Computed values

RbKTa2O6 [Amm2]; DFT (PBE); unit cell volume 265.9 Å³; number of formula units Z 2; volume per atom 13.29 Å³
Hf4CN3 [P-3m1]; r2SCAN meta-GGA; volume of the conventional unit cell (Z = 1) 94.83 Å³
Al3Mn2V [P4mm]; r2SCAN meta-GGA; unit cell volume (6 atoms) 84.72 Å³; volume per atom 14.12 Å³
RhHfGe [P-62m]; r2SCAN meta-GGA; conventional cell volume 146.3 Å³; number of atoms in the cell 9; volume per atom 16.25 Å³
ZnCaSrP2 [Cmc21]; HSE06 hybrid DFT; unit cell volume 469.5 Å³; number of formula units Z 4
Mo8CP3 [P422]; DFT (PBEsol); cell volume V 159.3 Å³; number of atoms in the cell 12
CdCu2Zr [Fm-3m]; r2SCAN meta-GGA; unit cell volume 256.2 Å³; number of formula units Z 4; volume per atom 16.01 Å³
Ti2Co3NiSiGe3 [P1]; r2SCAN meta-GGA; unit-cell volume 134.3 Å³; number of atoms in the cell 10; volume per atom 13.43 Å³
SnTi2Hf [Pmmm]; r2SCAN meta-GGA; volume of the unit cell 77.02 Å³; number of atoms in the cell 4
MoPd3 [Pmmn]; optPBE-vdW; volume of the conventional unit cell (Z = 2) 122.4 Å³
C36H34N2 [P-1]; r2SCAN+rVV10; unit-cell volume 650.9 Å³; number of atoms in the cell 72
PdAg3 [P63/mmc]; EAM (force field); volume of the conventional unit cell 131.6 Å³; number of atoms in the cell 8